First-principles data

| compound | space group | method | result |
|---|---|---|---|
| In2Sc4O9 | P-3c1 | r²SCAN | ab-plane hole mass 3.3 m_e; hole mass parallel to the c-axis 7.0 m_e |
| EuOHCl | P63mc | r²SCAN | ab-plane hole mass 18 m_e |
| Cd2Si2AsP3 | C2 | r²SCAN | effective hole mass along a direction tilted 30° from the normal to the b–c plane 0.22 m_e; m*h,b 0.51 m_e; hole effective mass at 30° from the c axis 0.78 m_e |
| SnK4Se4 | Pnma | r2SCAN+rVV10 | hole eff. mass (a direction) 1.8 m_e; m*h,b 4.8 m_e; hole mass parallel to the c-axis 5.9 m_e |
| Zn2TeO3F2 | Pnma | r²SCAN | m*h,b 2.7 m_e; hole eff. mass (a direction) 3.3 m_e; hole mass parallel to the c-axis 24 m_e |
| UO8P2 | C2/m | r2SCAN+rVV10 | m*h,b 11 m_e; hole eff. mass (a direction) 17 m_e |
| K4P2Se6·4H2O | Cmce | r²SCAN | hole eff. mass (a direction) 2.3 m_e; hole mass parallel to the c-axis 3.1 m_e; m*h,b 11 m_e |
| UP2O6F2 | P-3m1 | r2SCAN+rVV10 | ab-plane hole mass 14 m_e |
| Sm2As4O9 | P-1 | r²SCAN | hole effective mass at 9 degrees from the direction perpendicular to the ab plane 0.95 m_e; hole effective mass at 10° from the b axis 4.4 m_e; effective hole mass along a direction tilted 20° from the normal to the b–c plane 5.8 m_e |
| NiCr3(PO4)4 | Pm | r2SCAN+U | m*h,b 8.4 m_e; hole mass parallel to the c-axis 9.5 m_e; hole eff. mass (a direction) 24 m_e |
| Ba3CoRu2O9 | Cmcm | r2SCAN+U | hole eff. mass (a direction) 2.5 m_e; m*h,b 4.9 m_e; hole mass parallel to the c-axis 16 m_e |
| Y2Br5 | P21/m | r2SCAN+rVV10 | m*h,b 1.4 m_e |